DFT results

DFT-r2SCAN predicts that Sc3AuC in I4/mcm has a unit cell volume of 357.0 Å³ and a number of atoms in the cell of 20.
MACE-MPA-0 (machine-learned potential) predicts that Sc4HfN4 in R-3m has a unit cell volume (hexagonal axes, 27 atoms) of 352.7 Å³.
PET-OMat-S (machine-learned potential) predicts that RuMoS5 in I4mm has a unit cell volume of 433.1 Å³ and a number of atoms in the cell of 14.
rigid-ion Morse (force field) gives lithium metagermanate in Cmc2_1 a unit cell volume of 264.0 Å³ and a number of atoms in the cell of 24.
AM05 gives VPbS2 in P6_3/mmc a unit cell volume of 157.9 Å³, a number of formula units Z of 2 and a volume per atom of 19.74 Å³.
HISS predicts that Sn2Ge2Si9C in Cm has a unit cell volume (28 atoms) of 561.6 Å³.
DFT-HSE06 predicts that CoPdHf3Si4 in Cm has a unit cell volume (Z = 2) of 279.7 Å³ and a volume per atom of 15.54 Å³.
MACE-MPA-0 (machine-learned potential) predicts that Nb3Mo2VC2N4 in Cm has a unit cell volume (24 atoms) of 252.6 Å³.
DFT-r2SCAN gives Mn2FeSi in F-43m a unit cell volume (16 atoms) of 180.6 Å³ and a volume per atom of 11.29 Å³.
DFT-HSE06 predicts that BaGeO3 in Cmcm has a unit cell volume of 346.4 Å³ and a number of atoms in the cell of 20.
r²SCAN+D4 gives cubic Laves phase LuIr2 a unit cell volume of 412.6 Å³, a number of atoms in the cell of 24 and a volume per atom of 17.19 Å³.
r²SCAN+rVV10 gives CuAu-ordered copper indium telluride in P-4m2 a unit cell volume (4 atoms) of 119.4 Å³.
DFT-HSE06 gives YMoC2 in P6_3/mmc a unit cell volume of 98.22 Å³ and a number of formula units Z of 2.
DFT-PBE predicts that SnSi7 in Pm has a unit cell volume of 176.9 Å³ and a number of formula units Z of 1.
HSE06+D3 gives CaSb2F12 in P-1 a unit cell volume of 225.2 Å³, a number of atoms in the cell of 15 and a volume per atom of 15.01 Å³.
DFT (LDA) predicts that In3BP4 in Amm2 has a unit cell volume (16 atoms) of 336.8 Å³ and a volume per atom of 21.05 Å³.